Computed values

r²SCAN+U run on VOF [Pmn21] finished: energy above the convex hull = 8 meV/atom, mass per unit volume = 4.33 g/cm3 [experiment: VOF (rutile, P42/mnm): density = 4.46 g/cm³ (directly observed density)]